DFT results

crystal & space group & theory & result \\
\hline
Ni2VTe6 & C2/m, #12 & r2SCAN+D3(BJ) & unit-cell volume 450.0 Å³; number of formula units Z 2 \\
clausthalite (lead selenide) & - & GGA-PBE & unit-cell volume (Z = 4) 239.3 Å³ \\
Pd3Nb & Fmmm, #69 & r²SCAN & unit-cell volume (16 atoms) 244.3 Å³ \\
Al4IrYSi2 & P4/mmm, #123 & HISS+SOC & unit-cell volume 140.0 Å³; number of formula units Z 1 \\
Ti2Mn3Li4O10 & P-1, #2 & r2SCAN+U & unit-cell volume 192.1 Å³; number of atoms in the cell 19; volume per atom 10.11 Å³ \\
BaNiZnGe2 & F222 & r²SCAN & unit-cell volume 410.3 Å³; number of atoms in the cell 20 \\
HfFe3Ba4O12 & R3m, #160 & r²SCAN & unit-cell volume (hexagonal axes) 1645 Å³; number of atoms in the cell 120 \\
GaBiN2 & R-3m, #166 & GGA-PBEsol & unit-cell volume (hexagonal axes) 154.9 Å³; number of formula units Z 3 \\
Fe2KAs2 & I4/mmm, #139 & SevenNet-l3i5 (machine-learned potential) & unit-cell volume (Z = 2) 200.4 Å³ \\
Cu2AlS3 & Cc & r2SCAN+rVV10 & unit-cell volume (24 atoms) 429.8 Å³; volume per atom 17.91 Å³ \\
beta-tin germanium & I4_1/amd, #141 & GFN1-xTB (tight binding) & unit-cell volume (4 atoms) 76.82 Å³ \\
CaGeCO & P3m1 & GGA-PBE & unit-cell volume 70.40 Å³; number of atoms in the cell 4 \\
Ge5Sn7 & P3m1, #156 & PW91 & unit-cell volume 380.7 Å³; number of formula units Z 1 \\
Cu3WTi4 & P4/mmm, #123 & GGA-PBEsol & unit-cell volume (8 atoms) 115.8 Å³; volume per atom 14.48 Å³ \\
Ca7Sn16TcO32 & Cm & r²SCAN & unit-cell volume (Z = 2) 1698 Å³; volume per atom 15.16 Å³ \\
trigonal Te & P3221 & LDA & unit-cell volume 96.33 Å³; number of atoms in the cell 3; volume per atom 32.11 Å³ \\
Hf4PbSrBa2O12 & I4/mmm, #139 & PET-OMat-S (machine-learned potential) & unit-cell volume 581.6 Å³; number of atoms in the cell 40; volume per atom 14.54 Å³ \\
BaNi2Cu2Au2ZnSn2 & R-3m & r²SCAN & unit-cell volume (hexagonal axes, 30 atoms) 570.3 Å³; volume per atom 19.01 Å³ \\
LiIr2B & P63/mmc & r²SCAN & unit-cell volume (8 atoms) 97.68 Å³ \\
ordered Ge0.75Sn0.25 & R3m, #160 & r²SCAN & unit-cell volume (hexagonal axes, 12 atoms) 310.7 Å³ \\
SrLi5O2N & P6_3/mmc, #194 & r²SCAN & unit-cell volume (Z = 2) 187.7 Å³ \\
ZnCdMgO3 & Cmc2_1, #36 & SevenNet-l3i5 (machine-learned potential) & unit-cell volume 328.0 Å³; number of atoms in the cell 24 \\
Zn4SnS5 & Imm2, #44 & MACE-MPA-0 (machine-learned potential) & unit-cell volume (20 atoms) 448.5 Å³ \\
GdAg6Ge2 & I4/mmm & r²SCAN & unit-cell volume (18 atoms) 337.9 Å³ \\
LiSeAsS & Pm, #6 & LDA & unit-cell volume (Z = 1) 76.19 Å³; volume per atom 19.05 Å³ \\
AlAuTi2 & I4/mmm, #139 & LAK & unit-cell volume (8 atoms) 133.2 Å³ \\
potassium fluorotitanate & P-3m1, #164 & HSE & unit-cell volume (Z = 1) 136.2 Å³; volume per atom 15.13 Å³ \\
MnAl4 & Im-3m & GGA-PBEsol & unit-cell volume 173.3 Å³; number of atoms in the cell 10 \\
alpha-quartz SiO2 & P3221 & GGA-PBEsol & unit-cell volume (9 atoms) 115.4 Å³; volume per atom 12.82 Å³ \\
TaYF8 & P422, #89 & r2SCAN+rVV10 & unit-cell volume (10 atoms) 112.0 Å³ \\
In4Ge4O13F & F-43m, #216 & r²SCAN & unit-cell volume (Z = 4) 952.2 Å³ \\
Be16Ni30CsAs2 & P4/mmm, #123 & r²SCAN & unit-cell volume 509.6 Å³; number of formula units Z 1; volume per atom 10.40 Å³ \\